{"formula": "CaScMgPt2", "sg": "I-4m2", "xc": "r2SCAN meta-GGA", "unscreened free-electron (Drude) plasma energy [eV]": 3.98, "smallest principal Drude plasma energy ħω_p [eV]": 3.46, "ħω of the lowest plasmon [eV]": 10.33, "solar absorptance of an opaque sample [%]": 47, "luminous transmittance T_lum for a 10 nm thin film [%]": 37, "width of the hyperbolic frequency range [eV]": 0.00}
{"formula": "ZrTiSe2S2", "sg": "P2/m", "xc": "GFN1-xTB (tight binding)", "remark": "doubtful: it includes the strain energy of another functional's geometry", "E_mix (ref. ZrTiSe4 and ZrTiS4, both P2/m) [meV per atom]": -55.35}
{"formula": "Ba2SnBiAs", "sg": "P2_1/m", "xc": "r2SCAN+rVV10", "absorption cross section per unit volume of a small sphere in water from 400 to 700 nm [μm²/μm³]": 10, "absorption cross section per unit volume of a small sphere in water from 700 to 1350 nm [μm²/μm³]": 2.6}
{"formula": "TlSbF8", "sg": "Amm2", "xc": "DFT (PBEsol)", "effective mass of electrons [m0]": 0.37}
{"formula": "IrSiS", "sg": "P21/c", "xc": "r2SCAN + spin-orbit coupling", "remark": "The undoped crystal's own electrons and holes change the coefficient by 10 μV/K or more up to 10¹⁸ per cm³ at 900 K, and the second set's often at heavier doping and lower temperature too. Those values hang on the gap, and on giving electrons and holes the same relaxation time. r2SCAN usually makes a gap too narrow. HSE06 gives these bands a gap of 1.75 eV", "conductivity-to-relaxation-time ratio (undoped, most conductive direction, 600 K) [×10¹⁸ per Ω m s]": 8.2e-05, "conductivity-to-relaxation-time ratio (undoped, most conductive direction, 900 K) [×10¹⁸ per Ω m s]": 0.0096, "σ2/τ (undoped, 600 K) [×10¹⁸ per Ω m s]": 6.6e-05, "σ2/τ (undoped, 900 K) [×10¹⁸ per Ω m s]": 0.0066, "undoped conductivity-to-relaxation-time ratio in the third most conductive principal direction at 600 K [×10¹⁸ per Ω m s]": 6e-05, "undoped conductivity-to-relaxation-time ratio in the third most conductive principal direction at 900 K [×10¹⁸ per Ω m s]": 0.0058}
{"formula": "Ca4Pt2Cu", "sg": "R-3m", "xc": "r2SCAN meta-GGA", "N(EF) [per eV per atom]": 0.39}
{"formula": "AgAlS2", "sg": "P3m1", "case": "point defect Ti(Ag), 1 of 9 replaced", "xc": "SevenNet-0 (machine-learned potential)", "substitution energy [eV]": -1.09}
{"formula": "CuZnGaSe3", "sg": "Cm", "xc": "r2SCAN meta-GGA", "cv at 298 K [J/g·K]": 0.325}
{"formula": "Eu2IrH5", "sg": "I4mm", "xc": "r2SCAN meta-GGA", "hole effective mass in the ab plane [m0]": 34}
{"formula": "ScRhIrSi2", "sg": "I-4m2", "xc": "r2SCAN meta-GGA", "interband ε2 at 0.5 eV": 33, "interband ε2 at 0.75 eV": 30, "interband ε2 at 1 eV": 28, "interband ε2 at 1.25 eV": 21, "interband ε2 at 1.5 eV": 22, "interband ε2 at 2 eV": 16}
{"formula": "Y2ScHf3N6", "sg": "C2/m", "xc": "r2SCAN meta-GGA", "density of states at the Fermi level with spin-orbit coupling [per eV per atom]": 0.22, "cohesive energy including spin-orbit coupling [eV atom⁻¹]": 6.92}
{"formula": "ZrNbAlC", "sg": "P-3m1", "xc": "DFT (PBEsol)", "D(E) averaged from about 0.4 eV below to about 0.4 eV above EF [states/eV per atom]": 0.388}
{"formula": "Au7Zn2", "sg": "P-31m", "xc": "SevenNet-l3i5 (machine-learned potential)", "B0 [GPa]": 117}
{"formula": "VWSe2S2", "sg": "P-6m2", "case": "at 600 K", "xc": "r2SCAN+rVV10", "median mean free path of heat-carrying phonons [nm]": 100, "median group speed of heat-conducting phonon modes [km/s]": 2.7, "median lifetime of heat-carrying phonons [ps]": 23}
{"formula": "amorphous Al55Si45 oxynitride with 24% N", "xc": "a learned potential", "density [g/cm^3]": 2.781, "atom density [atoms/nm³]": 82.791, "cation coordination number (average)": 4.166}
{"formula": "Ba2SrUO6", "sg": "Fm-3m", "case": "(2 1 0) surface", "xc": "r2SCAN meta-GGA", "surface ionisation energy [eV]": 3.74}
{"formula": "Nb6InAl", "sg": "Pm-3", "xc": "r2SCAN meta-GGA", "Nb 4d electron count per atom (filled states)": 4.3, "EF-referenced center of mass of the occupied Nb 4d partial DOS [eV]": -1.80, "In 5s electron count per atom (filled states)": 1.0, "EF-referenced center of mass of the occupied In 5s partial DOS [eV]": -6.59, "In 5p electron count per atom (filled states)": 2.3, "EF-referenced center of mass of the occupied In 5p partial DOS [eV]": -2.62}
{"formula": "CsKI2", "sg": "R-3m", "xc": "r2SCAN shifted to the HSE06 gap + spin-orbit coupling", "n(0)": 1.72, "electronic contribution to the dielectric constant": 2.95, "refractive index at 589 nm": 1.76, "long-wavelength Δn": 0.006, "birefringence (λ = 589 nm)": 0.007, "Abbe number (νd)": 26}
{"formula": "cobalt monosilicide (100)/lanthanum fluorosulfide (001)", "xc": "r2SCAN+rVV10", "remark": "this method failed a lab check: work of separation", "work of separation W_sep [J m-2]": 1.13}
{"formula": "Ti6NbPt5", "sg": "P2/m", "xc": "r2SCAN meta-GGA", "nearest-neighbour bond length d(Ti–Pt) [Å]": 2.63, "Ti–Ti nearest-neighbor distance [Å]": 2.69, "nearest-neighbour bond length d(Ti–Nb) [Å]": 2.76}
{"formula": "Na2BrF8", "sg": "C2/m", "xc": "r2SCAN meta-GGA", "mean Bader effective charge QB of Na [e]": 0.92, "mean Bader effective charge QB of Br [e]": 2.45, "mean Bader effective charge QB of F [e]": -0.54}
{"formula": "Mg2CdHgSe4", "sg": "Cm", "case": "(0 1 0) surface, slab thickness = 8.6 Å", "xc": "DFT-LDA", "surface electron affinity (EA) [eV]": 4.54}
{"formula": "V5WMo4", "sg": "P4/mmm", "xc": "r2SCAN meta-GGA", "absorption cross section per unit volume of a small sphere in water from 400 to 700 nm [μm²/μm³]": 10, "absorption cross section per unit volume of a small sphere in water from 700 to 1350 nm [μm²/μm³]": 4.2}
{"formula": "strontium orthotitanate (001)/titanium dioxide (112) (I4_1/amd)", "xc": "r2SCAN+rVV10", "work of separation W_sep [J m-2]": 0.80, "shortest interatomic distance across the interface [Å]": 2.47, "interfacial dipole energy [eV]": -1.34}